crystal	space group	system	functional	remark	result	measured
AlInWO6	P312	-1% biaxial strain in the (10-10) plane	r2SCAN meta-GGA	-	energy relative to the unstrained cell 2.874 meV/atom; mean in-plane stress, positive in tension -4.422 GPa	-
WSeS	P-6m2	H_i center, defect formation energy minimized over growth conditions	r²SCAN+rVV10 with HSE06 band edges	-	formation energy with Fermi level at valence band top (charge +1) 0.79 eV; formation energy with Fermi level at valence band top (charge 0) 1.91 eV; formation energy with Fermi level at valence band top (charge -1) 3.83 eV	-
HfZn2Al3	Cmmm	-	r2SCAN meta-GGA	metallic, and in good metals electrons carry most of the heat	bulk over shear modulus 1.54; longitudinal sound speed 5.40 km/s; transverse sound speed 3.18 km/s; mean sound speed 3.53 km/s; Debye temperature 417 K; minimum lattice thermal conductivity 1.0 W/(m K)	-
Ba6Sr5	Immm	-	r2SCAN meta-GGA	-	magnetic moment 0.00 μB per atom	-
melt-quenched amorphous Zn0.74Al0.18Sn0.08O1.17	-	-	r²SCAN+rVV10	a learned potential made the glass; this method failed its lab check; its conductivities tend to be low	Allen-Feldman thermal conductivity (100 K) 0.425 W/(m K); Allen-Feldman thermal conductivity (150 K) 0.550 W/(m K); Allen-Feldman thermal conductivity (200 K) 0.633 W/(m K); Allen-Feldman thermal conductivity (250 K) 0.690 W/(m K); Allen-Feldman thermal conductivity (400 K) 0.778 W/(m K); Allen-Feldman thermal conductivity (500 K) 0.805 W/(m K)	-
HoNi4As2	P42/mnm	-	r2SCAN meta-GGA	-	bulk modulus 163 GPa	-
Ba2Pd5Ge4	Fmmm	-	r2SCAN meta-GGA	-	quadrupole coupling size (Ge) 23.9 MHz; highest NQR line (Ge) 3.75 MHz	-
ZrNi2As2	I4/mmm	-	MS-PBEl	-	formation energy -0.59 eV per atom	-
ZrP2Se	Pm	-	r²SCAN+rVV10	-	interband ε2 (3 eV) 12; interband ε2 (5 eV) 12	-
AlInN2(110) [Pmc2_1] [wurtzite (10-10)] covered by Nb4O5(101) [P4_2/nmc]	-	-	r²SCAN+rVV10 with HSE06 band edges	this method failed a lab check: a barrier's change between two metals on one substrate	electron barrier 0.02 eV; hole barrier 2.50 eV	-
rock-salt CaTe	Fm-3m	(110) surface, ending in half a plane of CaTe over CaTe	r²SCAN+rVV10	-	surface energy 0.67 J/m²	-
Cu3NbTe3Se	R3m	-	r²SCAN+rVV10 and r²SCAN	-	mean longitudinal polar phonon 21 meV	-
C7H5N3S2	P2_1/c	-	HSE06 hybrid DFT	-	computed band gap 2.81 eV	-
Sr2Cr2OSe2F2	I4/mmm	-	HSE06 hybrid DFT	-	electronic permittivity 4.74; refractive index 2.18; birefringence 0.229; reflectance below the gap 0.137; electronic polarisability 20.9 Å³ per formula unit	-
Ti2Zn2InGa	P-6m2	-	rVV10	-	density of states within about 0.2 eV of the Fermi level 0.366 states/eV per atom	-
Cs2CO3	P2_1/c	-	r2SCAN meta-GGA	-	static dielectric constant 8.7	static permittivity = 6.53 (291 K, at 200 kHz)
CuBC4N4	P-43m	Zn substituting for N, 1 in 16	r2SCAN meta-GGA	-	substitution energy 5.19 eV	-
Ca2GaNbO6	P21/c	-	HSE06 hybrid DFT	-	computed least direct gap 5.49 eV; computed band gap with spin-orbit coupling 5.35 eV	-
Sc4Bi3Te	Cmmm	-	r2SCAN meta-GGA	-	electron phonon coupling lambda 0.18; three lowest branches share of lambda 10 %; superconducting temperature 0.00 K; superconducting temperature anisotropic 0.00 K; Sommerfeld coefficient with phonon enhancement 7.3 mJ/(K² mol of formula units); states of both spins at Fermi level 0.33 per eV per atom	-
pyrochlore Lu2Sn2O7	-	Va_Lu center	r²SCAN with HSE06 band edges	-	zero phonon line (electron capture at charge -2) 3.09 eV; relaxation energy (electron capture at charge -2) 1.18 eV; mean phonon energy (electron capture at charge -2) 49 meV; lower bound on the Huang Rhys factor (electron capture at charge -2) 23.9; classical barrier to nonradiative capture (electron capture at charge -2) 0.78 eV; emission peak if radiative (electron capture at charge -2) 1.92 eV	-
Sr3CaRuN4	P1	-	r2SCAN meta-GGA	-	highest zone-centre vibration of the computed cell 677.6 cm⁻¹	-
ZnSnSbP	Cc	at 300 K	r²SCAN+rVV10	-	median free path (heat carriers) 180 nm; median speed (heat carriers) 2.1 km/s; median lifetime (heat carriers) 82 ps	-
YPtSb(100) [F-43m]/KCl(100) [Fm-3m], lattice match 2	-	-	r²SCAN+rVV10	-	work of separation 0.594 J/m²; shortest distance across 2.99 Å; interface dipole 2.17 eV	-
C12H8IN3	P-1	-	r²SCAN+rVV10	-	computed least direct gap with spin-orbit coupling 3.06 eV	-
Y5Cu2Al	I4/mcm	-	r2SCAN meta-GGA	-	mean Bader basin volume (Y) 20.0 Å³; mean Bader basin volume (Cu) 28.5 Å³; mean Bader basin volume (Al) 41.3 Å³	-
Sr5Si2N6	C2/c	-	DD-r²SCANH with spin-orbit coupling	-	computed band gap 3.08 eV	-
Hg0.6875Zn0.3125Se/CdS0.75Te0.25 on GaSb(001)	-	-	HSE06+SOC	-	electron barrier from the first layer into the second 0.823 eV; hole barrier from the first layer into the second 0.280 eV; computed first layer's gap 0.301 eV; computed second layer's gap 1.404 eV	-
PdIn6	P4/mmm	-	r2SCAN meta-GGA	-	lattice constant a 4.532 Å; lattice constant c 8.369 Å; density 7.685 g/cm³; mean distance to the nearest neighbour 2.910 Å	-
Ba2CrNbO6	P6_3/mmc	-	r²SCAN+U shifted to the HSE06 gap	-	refractive index at long wavelengths 2.20; electronic permittivity 4.83; refractive index at 589 nm 2.28; birefringence at long wavelengths 0.029; birefringence at 589 nm 0.042; Abbe number 19	-
Li2Ca3BiO6	C2/m	-	r2SCAN meta-GGA	-	quadrupole coupling size (Bi) 58.5 MHz; highest NQR line (Bi) 9.50 MHz	-
CsZn2HP2O8	Cmce	(110) face, terminated by O (out of PO), with O, P (out of PO) and O beneath, from the bulk band edges	r2SCAN meta-GGA	-	surface electron affinity 3.00 eV	-
ZrS2	P63mc	+1% uniaxial strain along [11-20]	rVV10	-	lowest optical phonon at the zone centre (negative if imaginary) 22.53 cm⁻¹	-